Simulation summary

BiIn2BaSb (No. 10) by r2SCAN+rVV10 => volume of the conventional unit cell 360.2 Å³, number of atoms in the cell 10
delta-TiN by PBEsol => volume of the conventional unit cell 74.31 Å³, number of atoms in the cell 8
Zn2GeO4 (No. 122) by r2SCAN => volume of the conventional unit cell 337.1 Å³, number of formula units Z 4, volume per atom 12.04 Å³
Sr3Nb2O8 (R-3m) by r2SCAN+rVV10 => volume of the conventional unit cell (hexagonal axes, Z = 3) 602.2 Å³
LiInAs (P-3m1) by PET-MAD-S 1.6 (machine-learned potential) => volume of the conventional unit cell (Z = 2) 136.7 Å³, volume per atom 22.79 Å³
t-Se by MACE-MPA-0+D3(BJ) (machine-learned potential) => volume of the conventional unit cell (3 atoms) 86.15 Å³
SnGeTe2 (No. 123) by PBEsol => volume of the conventional unit cell 113.9 Å³, number of atoms in the cell 4
SnVNb2 (No. 40) by r2SCAN => volume of the conventional unit cell (16 atoms) 284.0 Å³, volume per atom 17.75 Å³
NiIn2 (I4/mmm) by SevenNet-0 (machine-learned potential) => volume of the conventional unit cell 114.3 Å³, number of formula units Z 2
Al5Sb3Te3 (No. 25) by r2SCAN+rVV10 => volume of the conventional unit cell (11 atoms) 336.5 Å³
Y3S4 (I-43d) by r2SCAN => volume of the conventional unit cell (Z = 4) 575.7 Å³
BiIn2Au3 (No. 63) by r2SCAN+rVV10 => volume of the conventional unit cell 524.2 Å³, number of formula units Z 4